{"compound": "intermetallic Fe4NiGa5", "space_group": "P4/mmm", "method": "GGA-PBEsol", "volume of the unit cell (10 atoms) [Å³]": 118.4}
{"compound": "InGeO3", "space_group": "P-31m", "method": "r2SCAN+rVV10", "unit cell volume [Å³]": 144.9, "number of formula units Z": 2}
{"compound": "potassium nickel niobium oxide K2Ni2Nb4O13", "space_group": "C2/m", "method": "PBE+U", "volume of the unit cell [Å³]": 596.4, "number of formula units Z": 2, "volume per atom [Å³]": 14.20}
{"compound": "intermetallic CoPd5", "space_group": "P-6m2", "method": "SevenNet-0 (machine-learned potential)", "unit-cell volume [Å³]": 89.30, "number of formula units Z": 1}
{"compound": "Li3CaSiN3", "space_group": "C2/m", "method": "r²SCAN", "unit-cell volume (32 atoms) [Å³]": 324.8, "volume per atom [Å³]": 10.15}
{"compound": "intermetallic Mo2IrNi", "space_group": "P4/mmm", "method": "LDA", "unit cell volume (4 atoms) [Å³]": 53.39}
{"compound": "BiSbSTe2", "space_group": "C2/m", "method": "MACE-MPA-0+D3(BJ) (machine-learned potential)", "cell volume V (Z = 4) [Å³]": 602.8}
{"compound": "HfPt4Zn3", "space_group": "Pmma", "method": "r²SCAN", "conventional cell volume (Z = 2) [Å³]": 243.0}
{"compound": "SiAs2", "space_group": "Fmm2", "method": "r2SCAN+rVV10", "unit cell volume (84 atoms) [Å³]": 1825}
{"compound": "Be", "space_group": "P63/mmc", "method": "GGA-PBEsol", "cell volume [Å³]": 15.71, "number of atoms in the cell": 2, "volume per atom [Å³]": 7.854}
{"compound": "potassium mercury selenide K2HgSe4", "space_group": "I-42d", "method": "r²SCAN", "volume of the unit cell [Å³]": 1279, "number of atoms in the cell": 28, "volume per atom [Å³]": 45.67}
{"compound": "Mg4ZnO5", "space_group": "I4/mmm", "method": "GGA-PBEsol", "volume of the conventional unit cell (20 atoms) [Å³]": 188.4}
{"compound": "bismuth zinc palladium oxide Bi2ZnPdO6", "space_group": "R3", "method": "r²SCAN", "volume of the conventional unit cell (hexagonal axes, Z = 3) [Å³]": 379.5}
{"compound": "Tm2GeO5", "space_group": "Pnma", "method": "r²SCAN", "unit-cell volume [Å³]": 399.4, "number of atoms in the cell": 32}
{"compound": "Sc2RuNi", "space_group": "Fm-3m", "method": "GGA-PBEsol", "cell volume V [Å³]": 248.3, "number of formula units Z": 4, "volume per atom [Å³]": 15.52}
{"compound": "rubidium lithium mercury fluoride RbLiHgF6", "space_group": "P312", "method": "LDA", "conventional cell volume [Å³]": 142.6, "number of formula units Z": 1}
{"compound": "Bi2PoTe2", "space_group": "R-3m", "method": "rev-vdW-DF2", "cell volume (hexagonal axes, Z = 3) [Å³]": 533.2, "volume per atom [Å³]": 35.55}
{"compound": "Ba2HgSbBi", "space_group": "Cmc21", "method": "r²SCAN", "volume of the conventional unit cell (20 atoms) [Å³]": 783.4}
{"compound": "beryllium gallium sulfide BeGa2S4", "space_group": "I-42m", "method": "r²SCAN", "cell volume (14 atoms) [Å³]": 270.1}
{"compound": "ScZn2", "space_group": "P6/mmm", "method": "PET-MAD-S 1.6 (machine-learned potential)", "unit cell volume [Å³]": 51.22, "number of formula units Z": 1}
{"compound": "beryllium zinc oxide Be3ZnO4", "space_group": "I-42m", "method": "HSE", "volume of the unit cell (Z = 2) [Å³]": 126.5}
{"compound": "W2N3", "space_group": "P63/mmc", "method": "rVV10", "unit cell volume [Å³]": 115.2, "number of atoms in the cell": 10, "volume per atom [Å³]": 11.52}
{"compound": "calcium strontium zirconium oxide CaSrZr2O6", "space_group": "Cmmm", "method": "GGA-PBEsol", "unit cell volume [Å³]": 268.6, "number of formula units Z": 2}
{"compound": "HgCdO2", "space_group": "P21/c", "method": "r2SCAN+rVV10", "cell volume V [Å³]": 115.0, "number of formula units Z": 2}